Computed values

Bi$_6$O$_8$S (space group No. 148) by r2SCAN => % change in a per 1% change in cell volume 0.33, percent change in lattice parameter c per 1% change in volume 0.34
YPO$_4$·2H$_2$O (space group No. 15) by r2SCAN+rVV10 => % change in a per 1% change in cell volume 0.25, per cent change in b-axis length for a unit-cell volume change of 1 per cent 0.23, percent change in lattice parameter c per 1% change in volume 0.30
PdTe$_2$ (palladium ditelluride) (space group No. 164) by r2SCAN+rVV10 => % change in a per 1% change in cell volume 0.19, percent change in lattice parameter c per 1% change in volume 0.61
MgGa2SnAs4 (space group I-42m) by r2SCAN+rVV10 => % change in a per 1% change in cell volume 0.35, percent change in lattice parameter c per 1% change in volume 0.30
Ge$_2$SeS (space group No. 11) by r2SCAN+rVV10 => % change in a per 1% change in cell volume 0.56, per cent change in b-axis length for a unit-cell volume change of 1 per cent 0.00, percent change in lattice parameter c per 1% change in volume 0.44
VCdCuO$_4$ (space group No. 63) by r2SCAN => % change in a per 1% change in cell volume 0.37, per cent change in b-axis length for a unit-cell volume change of 1 per cent 0.55, percent change in lattice parameter c per 1% change in volume 0.08
Ti$_4$O$_5$ (space group No. 87) by r2SCAN+U (remark: In frozen waves, with the same functional and other k-points, the mode nearest to the one at 177 cm⁻¹ lies at 189, so that frequency is doubtful; In frozen waves, with the same functional and other k-points, the mode nearest to the one at 539 cm⁻¹ lies at 515, so that frequency is doubtful) => % change in a per 1% change in cell volume 0.36, percent change in lattice parameter c per 1% change in volume 0.28
FeSi$_4$P$_4$ (space group No. 1) by r2SCAN => % change in a per 1% change in cell volume 0.33, per cent change in b-axis length for a unit-cell volume change of 1 per cent 0.34, percent change in lattice parameter c per 1% change in volume 0.33
TeS$_2$ (tellurium disulfide) (space group No. 5) by r2SCAN+rVV10 => % change in a per 1% change in cell volume 0.63, per cent change in b-axis length for a unit-cell volume change of 1 per cent 0.42, percent change in lattice parameter c per 1% change in volume -0.05
NbCoO$_4$ (space group No. 12) by r2SCAN+U => % change in a per 1% change in cell volume 0.36, per cent change in b-axis length for a unit-cell volume change of 1 per cent 0.32, percent change in lattice parameter c per 1% change in volume 0.33
Hf2Al (space group I4/mcm) by r2SCAN => % change in a per 1% change in cell volume 0.37, percent change in lattice parameter c per 1% change in volume 0.26
Al$_8$Mn$_4$Ca (space group No. 139) by r2SCAN => % change in a per 1% change in cell volume 0.30, percent change in lattice parameter c per 1% change in volume 0.39
La3MoO6 (space group R-3) by r2SCAN+U => % change in a per 1% change in cell volume 0.08, percent change in lattice parameter c per 1% change in volume 0.85
RuNb$_2$B$_2$ (space group No. 128) by r2SCAN => % change in a per 1% change in cell volume 0.33, percent change in lattice parameter c per 1% change in volume 0.35
Bi$_2$ZnBa$_2$ (space group No. 72) by r2SCAN+rVV10 => % change in a per 1% change in cell volume 0.34, per cent change in b-axis length for a unit-cell volume change of 1 per cent 0.33, percent change in lattice parameter c per 1% change in volume 0.33
AlVO$_4$ (aluminium orthovanadate) (space group No. 12) by r2SCAN => % change in a per 1% change in cell volume 0.27, per cent change in b-axis length for a unit-cell volume change of 1 per cent 0.19, percent change in lattice parameter c per 1% change in volume 0.53